According to r²SCAN+SOC, disulfur dichloride in Fdd2 has a r2SCAN+SOC band gap of 2.87 eV. According to r²SCAN+SOC, La2BiO5 in P2_1/c (remark: The undoped crystal's own electrons and holes change the coefficient by 10 μV/K or more up to 10²⁰ per cm³ at 300 K, up to 10²⁰ at 600 K and up to 10²¹ at 900 K, and the second set's often at heavier doping and lower temperature too. Those values, of which some even have their sign reversed, hang on the gap, and on giving electrons and holes the same relaxation time. r2SCAN usually makes a gap too narrow. HSE06 gives these bands a gap of 0.11 eV) has a 300 K thermoelectric power (TEP) without doping of -8 uV/K, a 600 K thermoelectric power (TEP) without doping of -4 uV/K and a 900 K thermoelectric power (TEP) without doping of -2 uV/K. According to r²SCAN, Cu3VO6 in Cmc2_1 (temperature: 300 K) has a third-order force as a percentage of the second-order force for classical thermal displacements of 17. According to r²SCAN, atacamite (copper oxychloride) has a G of 24.4 GPa, a tensile modulus of 65.9 GPa, a Poisson coefficient of 0.35, a crystal density of 3.77 g/cm^3, an inverse volume compressibility of 71.8 GPa and an elastic anisotropy index Aᵁ of 1.3. Measurements on it find a density of 3.76 g/cm³ (atacamite, from specific gravity). According to r²SCAN+rVV10, BaTm2Se4 in Pnma has a one-dimensional r.m.s. amplitude of vibration of barium atoms at 0 K of 0.039 Å, a one-dimensional r.m.s. amplitude of vibration of thulium atoms at 0 K of 0.035 Å and a one-dimensional r.m.s. amplitude of vibration of selenium atoms at 0 K of 0.042 Å. At the r²SCAN level, AlB2-type magnesium diboride in P6/mmm shows a lattice vibrational free energy at 50 K of 90 meV atom⁻¹, a lattice vibrational free energy at 100 K of 90 meV atom⁻¹, a lattice vibrational free energy at 200 K of 87 meV atom⁻¹, a lattice vibrational free energy at 298 K of 78 meV atom⁻¹, a lattice vibrational free energy at 600 K of 19 meV atom⁻¹ and a lattice vibrational free energy at 1000 K of -110 meV atom⁻¹. At the r²SCAN level, RbB3N2H12 in P2_1/c shows a lattice vibrational free energy at 50 K of 221 meV atom⁻¹, a lattice vibrational free energy at 100 K of 220 meV atom⁻¹, a lattice vibrational free energy at 200 K of 214 meV atom⁻¹, a lattice vibrational free energy at 298 K of 205 meV atom⁻¹, a lattice vibrational free energy at 600 K of 159 meV atom⁻¹ and a lattice vibrational free energy at 1000 K of 62 meV atom⁻¹. At the r²SCAN level, Cr2CoNi in Pmmm shows a C44 of 119 GPa, a C55 of 165 GPa and a C66 of 120 GPa. According to PBEsol, LaPd2Ga in R-3m (cell parameters taken from LaPd2Sn) has a basal-plane ρ_e-ph at room temperature of 19.16 μΩ cm, an e-ph resistivity at room temperature (I ∥ c) of 63.36 μΩ cm, a total EPC strength λ of 0.558 and an average distance an electron travels between collisions at room temperature of 5.192 nm. According to r²SCAN+U, Hg2Co3O8 in P-1 has a volume per atom of 11.2 Å3/atom. According to LDA, Sb2Se in P4/nmm (remark: without LO-TO splitting) has a top zone-centre optical mode of 156 1/cm. According to r²SCAN+D4, monoclinic molybdenum ditelluride has a G of 17 GPa and a tensile modulus of 43 GPa. At the r²SCAN+rVV10 level, Na2NbN2 in R-3m shows a minimum ħω_p over polarizations of 1.04 eV, a second-largest principal plasma energy ħω_p as a fraction of the largest of 1, a flat-surface solar absorptance of 66 %, a light transmittance τ_v of a layer of thickness 10 nm under daylight illumination of 62 %, a plasmonic quality factor −ε_1/ε_2 at 1064 nm of 0.50 and a reflectance (1064 nm) of 52 %. According to r²SCAN, Zr2GeSiS2 in P-4m2 (remark: metallic, and in good metals electrons carry most of the heat) has a B/G of 1.45, a longitudinal wave velocity of 6.75 km/s, a v_t of 4.04 km/s, a mean sound velocity v_m of 4.48 km/s, a Θ_D of 514 K and a theoretical minimum κ_L of 1.2 W/m·K. At the r²SCAN level, Li2Pb2CuB4O10 in C2/c shows a formation energy relative to the convex hull of 8 meV atom⁻¹, a cohesive energy per atom of 5.59 eV per atom, a crystal density of 5.03 g/cm^3 and a formation energy with SOC of -2.096 eV per atom. According to r²SCAN, Ti2PdSi2 in P4/mbm has a real part of the dielectric function at 633 nm of 2.0 and an imaginary part of the relative permittivity at 633 nm of 20. According to rev-vdW-DF2, Sn2CdBr6 in P-31m (cell parameters taken from Pb2CdBr6) has a computed energy gap of 2.16 eV. According to r²SCAN, Sc4Mg5Hf in P4/mmm has a magnetic moment of 0.00 μB/atom. At the r²SCANh level, LuVO3 in Pnma shows a r²SCANh bandgap E_g of 1.75 eV and a difference between the direct and fundamental band gaps (r2SCANh) of 0.01 eV. According to HSE06+SOC, holes in Ba2MgAs2 in Cmc2_1 has a Seebeck coefficient at 900 K and a carrier concentration of 1e+18 cm⁻³ of 644 uV/K, a Seebeck coefficient at 900 K and a carrier concentration of 1e+19 cm⁻³ of 447 uV/K, a Seebeck coefficient at 900 K and a carrier concentration of 1e+20 cm⁻³ of 259 uV/K and a Seebeck coefficient at 900 K and a carrier concentration of 1e+21 cm⁻³ of 105 uV/K. At the r²SCAN level, Mg5Au6 in Immm shows an unscreened Drude plasma energy of 6.80 eV, a minimum unscreened plasma energy over polarizations of 5.92 eV, a lowest plasmon excitation energy of 7.81 eV, a plasmonic quality factor −ε_1/ε_2 at 633 nm of 1.6, a solar absorptance of an opaque sample of 17 % and a visible light transmittance of a 10 nm film of 23 %. According to r²SCAN, ZrPdAuIn in F-43m has a volume per atom of 18.6 Å3/atom. At the r²SCAN level, Y6Ni2Te in Immm shows a closest Ni–Ni contact distance of 2.57 Å, a minimum Y–Ni interatomic distance of 2.70 Å and a minimum Y–Te interatomic distance of 3.04 Å. At the r²SCAN+rVV10 level, a neutral Ge vacancy defect in AgGe2Te3 in P-3m1 shows a ΔM_tot per vacancy of 0.00 μB.